Simulation summary

Nb₃AuN (space group Cmcm)
functional: r2SCAN
permittivity at 633 nm (ε1): 2.8
permittivity at 633 nm (ε2): 26

FeCr₂Ti₃(PO₄)₆ (space group P1)
functional: r²SCAN+U
mean Bader basin volume (Fe): 9.3 Å³
mean Bader basin volume (Cr): 11.9 Å³
mean Bader basin volume (Ti): 6.9 Å³
mean Bader basin volume (P): 2.8 Å³
mean Bader basin volume (O): 15.3 Å³

Na₂VOF₅ (space group P1)
functional: r2SCAN
mean Bader basin volume (Na): 8.6 Å³
mean Bader basin volume (V): 6.0 Å³
mean Bader basin volume (O): 18.0 Å³
mean Bader basin volume (F): 16.4 Å³

TiVP (space group Pmmn)
functional: PBEsol
volume: 13.2 Å³/atom